Calculated properties

Calculations on Sn2Ga2Au7Ag (I4/mmm) with r2SCAN yield an energy above the ground-state hull of 67 meV atom⁻¹, a cohesive energy E_c of 3.32 eV atom⁻¹, a DOS at E_F of 0.31 per eV per atom, an unrenormalized Sommerfeld coefficient γ_0 of 8.9 mJ/(mol K²), a density ρ of 12.16 g/cm³ and an E_form (SOC) of -0.079 eV atom⁻¹.
With r2SCAN, we obtain for MnGeO (P1) an energy above the ground-state hull of 285 meV atom⁻¹, a cohesive energy E_c of 4.31 eV atom⁻¹, a DOS at E_F of 0.27 per eV per atom, an unrenormalized Sommerfeld coefficient γ_0 of 1.92 mJ/(mol K²) and a density ρ of 5.37 g/cm³.
Calculations on CdAlSbSe (R3m) with r2SCAN yield a minimum optical phonon frequency ω_min at the Γ point (imaginary modes negative) of 44.33 cm⁻¹, an orientation-averaged linear thermal expansion coefficient α_L(300 K) of 6.136 ×10⁻⁶ K⁻¹, a linear thermal expansion coefficient perpendicular to the c axis at 300 K of 6.004 ×10⁻⁶ K⁻¹, a linear thermal expansion coefficient parallel to the c axis at 300 K of 6.399 ×10⁻⁶ K⁻¹, a mean Gruneisen parameter ⟨γ⟩ (300 K) of 0.730 and an isobaric heat capacity at 300 K of 93.76 J/(mol K).
With r2SCAN, we obtain for CaZrPd2 (P4/mmm) an energy above the ground-state hull of 1 meV atom⁻¹, a cohesive energy E_c of 4.68 eV atom⁻¹, a DOS at E_F of 0.63 per eV per atom, an unrenormalized Sommerfeld coefficient γ_0 of 5.92 mJ/(mol K²) and a density ρ of 6.93 g/cm³.